{"compound": "HfSnSe4", "space_group": "P21/m, No. 11", "system": "sheet, layer count 1", "method": "HSE06+D3", "cleavage energy [J m-2]": 0.22}
{"compound": "TaTe4I", "space_group": "P-1, No. 2", "system": "sheet, layer count 1", "method": "rVV10", "cleavage energy [J m-2]": 0.38}